[r²SCAN shifted to the HSE06 gap] YZnAsO (P4/nmm): calculated blueshift of the absorption onset from the bandgap = 0.70 eV, direct absorption onset at α = 10 μm⁻¹ = 2.90 eV, linear absorption coefficient (direct transitions, 589 nm) = 0.072 per μm, photovoltaic efficiency limit of a 0.5 μm film from direct optical transitions = 9.1 %
[r²SCAN+rVV10 shifted to the HSE06 gap] Cs2NaAlP2 (Ibam): calculated blueshift of the absorption onset from the bandgap = 0.32 eV, direct absorption onset at α = 10 μm⁻¹ = 3.09 eV, linear absorption coefficient (direct transitions, 589 nm) = 0.00 per μm, photovoltaic efficiency limit of a 0.5 μm film from direct optical transitions = 9.7 %
[r²SCAN shifted to the HSE06 gap + spin-orbit coupling] BiPS4 (P21/c): calculated blueshift of the absorption onset from the bandgap = 0.07 eV, direct absorption onset at α = 10 μm⁻¹ = 2.59 eV, linear absorption coefficient (direct transitions, 589 nm) = 0.00 per μm, photovoltaic efficiency limit of a 0.5 μm film from direct optical transitions = 13.3 %
[r²SCAN shifted to the HSE06 gap] Cs2LiNp3O12 (R-3m): calculated blueshift of the absorption onset from the bandgap = 0.50 eV, direct absorption onset at α = 10 μm⁻¹ = 3.31 eV, linear absorption coefficient (direct transitions, 589 nm) = 0.00 per μm, photovoltaic efficiency limit of a 0.5 μm film from direct optical transitions = 3.3 %
[r²SCAN+U shifted to the HSE06 gap] MnTi2O4 (I41/a): calculated blueshift of the absorption onset from the bandgap = 0.48 eV, direct absorption onset at α = 10 μm⁻¹ = 2.60 eV, linear absorption coefficient (direct transitions, 589 nm) = 2.0 per μm, photovoltaic efficiency limit of a 0.5 μm film from direct optical transitions = 16.7 %
[r²SCAN+rVV10 shifted to the HSE06 gap] LiBaP (P-6m2): calculated blueshift of the absorption onset from the bandgap = 0.02 eV, direct absorption onset at α = 10 μm⁻¹ = 2.29 eV, linear absorption coefficient (direct transitions, 589 nm) = 4.4 per μm, photovoltaic efficiency limit of a 0.5 μm film from direct optical transitions = 32.2 %
[r²SCAN shifted to the HSE06 gap + spin-orbit coupling] LiSbAt4 (C2/m): calculated blueshift of the absorption onset from the bandgap = 0.26 eV, direct absorption onset at α = 10 μm⁻¹ = 1.34 eV, linear absorption coefficient (direct transitions, 589 nm) = 21 per μm, photovoltaic efficiency limit of a 0.5 μm film from direct optical transitions = 18.1 %
[r²SCAN shifted to the HSE06 gap] BaAg2O4 (I41/a): calculated blueshift of the absorption onset from the bandgap = 0.05 eV, direct absorption onset at α = 10 μm⁻¹ = 2.89 eV, linear absorption coefficient (direct transitions, 589 nm) = 0.00 per μm, photovoltaic efficiency limit of a 0.5 μm film from direct optical transitions = 11.8 %
[r²SCAN+U shifted to the HSE06 gap] SrMn6O12 (C2/m): calculated blueshift of the absorption onset from the bandgap = 0.18 eV, direct absorption onset at α = 10 μm⁻¹ = 1.89 eV, linear absorption coefficient (direct transitions, 589 nm) = 7.1 per μm, photovoltaic efficiency limit of a 0.5 μm film from direct optical transitions = 23.9 %
[r²SCAN+rVV10 shifted to the HSE06 gap] phosphorus (P-3m1): calculated blueshift of the absorption onset from the bandgap = 1.65 eV, direct absorption onset at α = 10 μm⁻¹ = 2.80 eV, linear absorption coefficient (direct transitions, 589 nm) = 0.00 per μm, photovoltaic efficiency limit of a 0.5 μm film from direct optical transitions = 2.8 %
[r²SCAN+rVV10 shifted to the HSE06 gap] Tl2CePuS4 (P2/m): calculated blueshift of the absorption onset from the bandgap = 0.14 eV, direct absorption onset at α = 10 μm⁻¹ = 4.36 eV, linear absorption coefficient (direct transitions, 589 nm) = 0.00 per μm, photovoltaic efficiency limit of a 0.5 μm film from direct optical transitions = 5.6 %
[r²SCAN+rVV10 shifted to the HSE06 gap] Rb2ScPuS4 (P2/m): calculated blueshift of the absorption onset from the bandgap = 0.06 eV, direct absorption onset at α = 10 μm⁻¹ = 3.14 eV, linear absorption coefficient (direct transitions, 589 nm) = 0.00 per μm, photovoltaic efficiency limit of a 0.5 μm film from direct optical transitions = 15.4 %